Calculations on Fe9Y2La (R-3m) with PBEsol+DMFT yield an electronic specific-heat coefficient γ of 345.7 mJ/(mol K²).